1. wurtzite HgTe: Stillinger-Weber (force field) volume of the unit cell (Z = 2) 134.8 Å³, volume per atom 33.70 Å³
2. SnWSe₄ in P2/m, monoclinic: rVV10 unit cell volume (6 atoms) 150.4 Å³
3. Cd5S4Te in I-4: Stillinger-Weber (force field) volume of the unit cell 529.7 Å³, number of formula units Z 2
4. AgPdMoCl6 in P21212: r2SCAN+U+rVV10 unit cell volume 407.5 Å³, number of atoms in the cell 18
5. YGaSe₂ in R-3m, rhombohedral: r2SCAN+rVV10 volume of the unit cell (hexagonal axes) 312.2 Å³, number of formula units Z 3, volume per atom 26.02 Å³
6. Rh₁₁Pt₇B₂ in Pm, monoclinic: r²SCAN unit cell volume (20 atoms) 272.4 Å³
7. HfCoNiIn in F-43m: LDA (remark: doubtful) unit-cell volume (16 atoms) 228.6 Å³, volume per atom 14.29 Å³
8. Al₂MoO₆ in P-31m, trigonal: vdW-DF-C09 unit cell volume (Z = 1) 84.74 Å³
9. Hf₅InPt₄ in C2/m, monoclinic: HSEsol cell volume V 412.3 Å³, number of atoms in the cell 20, volume per atom 20.62 Å³
10. WRu₃In₂ in P4/mmm, tetragonal: PBEsol unit cell volume 93.98 Å³, number of atoms in the cell 6, volume per atom 15.66 Å³
11. ZrTi₃Ni₄Sn₄ in P-43m, cubic: PET-OMAD-S (machine-learned potential) conventional cell volume 207.9 Å³, number of formula units Z 1
12. TlYNbO2 in P-1: r²SCAN unit cell volume (Z = 8) 685.6 Å³, volume per atom 17.14 Å³
13. NaLiBa2As2 in P-62m: PBE unit-cell volume (18 atoms) 530.5 Å³, volume per atom 29.47 Å³
14. h-TiAl₂: PET-OMat-S (machine-learned potential) unit-cell volume 191.2 Å³, number of formula units Z 4
15. Zn3SiAl in P63mc: SG4 unit cell volume (10 atoms) 147.5 Å³
16. LuY2P3 in P-3m1: PBE unit cell volume 133.3 Å³, number of atoms in the cell 6
17. AuZn₅ in Amm2, orthorhombic: PET-MAD-S 1.6 (machine-learned potential) unit cell volume 177.1 Å³, number of atoms in the cell 12
18. AcLa2O4I in P4/mmm: HSE06 volume of the conventional unit cell (Z = 1) 174.2 Å³, volume per atom 21.78 Å³
19. Zr₃Ta₂Ga₃C in P6₃/mcm, hexagonal: PBEsol conventional cell volume (18 atoms) 296.3 Å³
20. In₃AlGa₂Zn₃O₁₂ in Cm, monoclinic: PBEsol unit-cell volume 485.0 Å³, number of formula units Z 2, volume per atom 11.55 Å³
21. Zr₂NiGa₃ in P6₃/mmc, hexagonal: r²SCAN unit cell volume 193.4 Å³, number of formula units Z 2, volume per atom 16.12 Å³
22. zinc-blende InAs in F-43m: AM05 unit cell volume (Z = 4) 231.5 Å³
23. MoW₂S₄Se₂ in P-3m1, trigonal: r2SCAN+rVV10 unit cell volume 170.2 Å³, number of formula units Z 1
24. Ti₂Si in I4/mcm, tetragonal: r2SCAN+D3(BJ)+SOC volume of the unit cell (12 atoms) 181.5 Å³